[PET-OMat-S (machine-learned potential)] Ir4Co [R-3m, #166]: wavenumber of the lowest-lying optical phonon at the Brillouin zone centre (negative if imaginary) = 68.31 1/cm
[HSE06] SrB2ZrS3O3 [P1]: wavenumber of the lowest-lying optical phonon at the Brillouin zone centre (negative if imaginary) = 79.73 1/cm
[MACE-MPA-0 (machine-learned potential)] Sn4PbSe5 [I4/m, #87], external pressure of 8 GPa: wavenumber of the lowest-lying optical phonon at the Brillouin zone centre (negative if imaginary) = 33.74 1/cm
[r²SCAN] InAlPAs [Pmm2, #25]: wavenumber of the lowest-lying optical phonon at the Brillouin zone centre (negative if imaginary) = 50.28 1/cm
[PBEsol] LaPt2Al2 [P4/mmm, #123]: wavenumber of the lowest-lying optical phonon at the Brillouin zone centre (negative if imaginary) = 91.53 1/cm, 300 K lattice-scattering resistivity in the basal plane = 16.70 micro-ohm cm, c-axis electron-phonon resistivity at room temperature = 54.16 micro-ohm cm, electron-phonon mass enhancement parameter λ = 0.644, mean free path of electrons at room temperature = 5.023 nm
[r²SCAN] VNb2 [I4/mmm, #139]: wavenumber of the lowest-lying optical phonon at the Brillouin zone centre (negative if imaginary) = 168.3 1/cm
[LDA] RbPdO6Br [P312, #149]: wavenumber of the lowest-lying optical phonon at the Brillouin zone centre (negative if imaginary) = 78.07 1/cm, relative permittivity ε_r (electronic contribution, averaged over directions) = 5.020, polarization-averaged long-wavelength refractive index = 2.241
[BEEF-vdW] NiCu2 [I4/mmm, #139], constrained to the NiAu2 lattice: wavenumber of the lowest-lying optical phonon at the Brillouin zone centre (negative if imaginary) = 67.64 1/cm
[PET-MAD-S 1.6 (machine-learned potential)] WP4 [C2/c]: wavenumber of the lowest-lying optical phonon at the Brillouin zone centre (negative if imaginary) = 124.5 1/cm
[PBEsol] Rb2PdAsP [P21/m, #11], -1.2% isotropic strain within the (001) plane: wavenumber of the lowest-lying optical phonon at the Brillouin zone centre (negative if imaginary) = 53.71 1/cm
[HSE06] gamma-Ge3N4 [Fd-3m], +2% uniaxial strain along [001]: wavenumber of the lowest-lying optical phonon at the Brillouin zone centre (negative if imaginary) = 149.6 1/cm
[PBEsol] Zn2ScPd2 [C2/m, #12], constrained to the Mg2ScPd2 lattice: wavenumber of the lowest-lying optical phonon at the Brillouin zone centre (negative if imaginary) = 44.18 1/cm
[r2SCAN+D3(BJ)] K4H2ClBr [P2/m, #10]: wavenumber of the lowest-lying optical phonon at the Brillouin zone centre (negative if imaginary) = 56.43 1/cm, relative permittivity ε_r (electronic contribution, averaged over directions) = 2.480, polarization-averaged long-wavelength refractive index = 1.575
[optB88-vdW] 1T-SnSe2 [P-3m1, #164], sheared by +1.5% between the [11-20] and [1-100] axes: wavenumber of the lowest-lying optical phonon at the Brillouin zone centre (negative if imaginary) = 116.7 1/cm
[PET-MAD-S 1.6 (machine-learned potential)] TaNbN [P-3m1, #164]: wavenumber of the lowest-lying optical phonon at the Brillouin zone centre (negative if imaginary) = 41.38 1/cm
[HSE06] Cu2MnSiSe4 [I-42m, #121], -0.8% isotropic strain within the (001) plane: wavenumber of the lowest-lying optical phonon at the Brillouin zone centre (negative if imaginary) = 56.89 1/cm